When the (101) facet of HfZrMnRh (space group P4mm, No. 99) (Zr termination above Rh) is calculated with DFT (r2SCAN), the work function is 3.5 eV.
When the (110) facet of alpha-Sn (space group Fd-3m, No. 227) (half a plane of Sn termination above Sn) is calculated with DFT (r2SCAN), the work function is 3.8 eV. Measurements on Sn (β (white tin), I41/amd) find a work function of 4.3 eV (photoelectric).
We ran DFT (r2SCAN) on the (100) facet of clathrate-I Si (2 Si termination above 4 Si) and found that its work function is 4.6 eV. Measurements on Si (Fd-3m) find a work function of 4.6 eV (single crystal, (100) face, n-type, low temperature, flat band, photoemission).
We ran DFT (r2SCAN) on the (100) facet of CaPt4Au (space group F-43m, No. 216) (half a plane of Ca termination above 2 Pt) and found that its work function is 4.2 eV.
When the (0001) facet of Zr5In2C3 (space group R-3m, No. 166) (Zr termination above C) is calculated with DFT (r2SCAN), the work function is 4.5 eV.
We ran DFT (r2SCAN) on the (0001) facet of Ba6Ga5O (space group R-3c, No. 167) (O termination above Ga) and found that its work function is 2.9 eV.
When the (001) facet of Ca2Co6P5 (space group I4/mmm, No. 139) (half a plane of Ca termination above P, 2 Co and P) is calculated with DFT (r2SCAN), the work function is 2.0 eV.
When the (30-31) surface of ErIr3B2 (space group P6/mmm) is calculated with DFT (r2SCAN), the work function is 4.4 eV.
We ran hybrid DFT (HSE06) on the (110) facet of Zr2TaRh (space group P4/mmm, No. 123) (d_slab = 9.3 Å) and found that its work function is 4.1 eV.
We ran DFT (r2SCAN) on the (111) surface of ScNiSi2 (space group Cmcm) (no spin) and found that its work function is 4.2 eV.
We ran r2SCAN+SOC on the (110) facet of CsCl-type VRu (d_slab = 8.4 Å) and found that its work function is 4.7 eV.
We ran DFT (r2SCAN) on the (101) facet of V5B6 (space group Cmmm, No. 65) and found that its work function is 4.6 eV.
We ran DFT (r2SCAN) on the (100) facet of Mn4Al13Si4 (space group F-43m, No. 216) (Al termination above 5 Al, Al, 2 Si, 2 Mn and Al) and found that its work function is 4.4 eV.
We ran HSE03 on the (010) surface of Ca8Mg2In (space group Imm2) (8.8 Å film) and found that its work function is 2.9 eV.
We ran DFT (r2SCAN) on the (100) facet of half-Heusler DyNiBi (DyBi termination above Ni) and found that its work function is 3.1 eV.
When the (001) facet of perovskite ScVO3 (d_slab = 7.5 Å) is calculated with DFT-PBEsol, the work function is 3.8 eV.